Ag3AuAl4 (P4/mmm); PET-OMat-S (machine-learned potential); cell volume 136.4 Å³; number of formula units Z 1
tetragonal BaCu2Se2 (I4/mmm); PET-OMAD-S (machine-learned potential); volume of the unit cell 206.7 Å³; number of formula units Z 2